Calculated properties

crystal, space group, functional, result
CoYLa2, Pnma, DFT-r2SCAN, energy above hull 68 meV/atom; cohesive energy 4.17 eV/atom; states at Fermi level 0.95 per eV per atom; unenhanced Sommerfeld coefficient 8.96 mJ/(mol K²); density 6.11 g/cm³
Y2RhAs, Amm2, DFT-r2SCAN, energy above hull 105 meV/atom; cohesive energy 5.38 eV/atom; states at Fermi level 0.12 per eV per atom; unenhanced Sommerfeld coefficient 1.16 mJ/(mol K²); density 6.74 g/cm³
BaMgAuGa2, Imm2, DFT-r2SCAN, energy above hull 30 meV/atom; cohesive energy 3.13 eV/atom; states at Fermi level 0.45 per eV per atom; unenhanced Sommerfeld coefficient 5.35 mJ/(mol K²); density 6.99 g/cm³; formation energy with spin-orbit coupling -0.568 eV/atom
AlIrZr, P-62m, DFT-r2SCAN, energy above hull 19 meV/atom; cohesive energy 6.47 eV/atom; states at Fermi level 0.57 per eV per atom; unenhanced Sommerfeld coefficient 4.05 mJ/(mol K²); density 9.91 g/cm³; formation energy with spin-orbit coupling -1.003 eV/atom
SnMoTi2, P4/mmm, DFT-r2SCAN, energy above hull 36 meV/atom; cohesive energy 4.90 eV/atom; states at Fermi level 0.56 per eV per atom; unenhanced Sommerfeld coefficient 5.28 mJ/(mol K²); density 7.47 g/cm³; formation energy with spin-orbit coupling -0.336 eV/atom
YbCuAl2, R-3m, DFT-r2SCAN, energy above hull 8 meV/atom; cohesive energy 3.70 eV/atom; states at Fermi level 0.67 per eV per atom; unenhanced Sommerfeld coefficient 6.36 mJ/(mol K²); density 6.81 g/cm³; formation energy with spin-orbit coupling -0.442 eV/atom
BiAg4Ca, F-43m, DFT-r2SCAN, energy above hull 86 meV/atom; cohesive energy 2.88 eV/atom; states at Fermi level 0.34 per eV per atom; unenhanced Sommerfeld coefficient 4.86 mJ/(mol K²); density 8.76 g/cm³; formation energy with spin-orbit coupling -0.232 eV/atom
GaPdLa2, Amm2, DFT-r2SCAN, energy above hull 61 meV/atom; cohesive energy 4.41 eV/atom; states at Fermi level 1.19 per eV per atom; unenhanced Sommerfeld coefficient 11.24 mJ/(mol K²); density 7.02 g/cm³